| formula | space group | functional | result |
|---|---|---|---|
| WSeTe | No. 160 | optB88-vdW | conventional cell volume (hexagonal axes, Z = 3) 213.4 Å³; volume per atom 23.71 Å³ |
| MnNiAs2O6 | No. 160 | DFT-PBEsol | unit-cell volume (hexagonal axes, Z = 3) 354.1 Å³ |
| Sc2FeIn | No. 123 | DFT-PBEsol | conventional cell volume 72.12 Å³; number of formula units Z 1 |
| GeNb4Te4 | No. 55 | r2SCAN+rVV10 | unit cell volume (36 atoms) 958.7 Å³ |
| MnRhP | Pnma | DFT-r2SCAN | cell volume V 160.4 Å³; number of formula units Z 4; volume per atom 13.37 Å³ |
| 1T-niobium ditelluride | No. 164 | vdW-DF-cx | unit cell volume 77.19 Å³; number of atoms in the cell 3; volume per atom 25.73 Å³ |
| BaInIO6 | No. 149 | DFT-r2SCAN | unit cell volume (9 atoms) 145.2 Å³ |
| GaAl3P3Sb | No. 38 | DFT-r2SCAN | unit cell volume (16 atoms) 359.6 Å³ |
| MgZnO2 | No. 160 | SevenNet-0 (machine-learned potential) | volume of the conventional unit cell (hexagonal axes, 24 atoms) 296.4 Å³ |
| Fe2Ni2Ir | No. 12 | DFT-r2SCAN | cell volume (10 atoms) 120.5 Å³ |
| TlCu6O8Cl | No. 225 | DFT-r2SCAN | unit-cell volume (Z = 4) 771.2 Å³ |
| Cd2PoSe | No. 31 | DFT-r2SCAN | unit cell volume (Z = 2) 266.3 Å³ |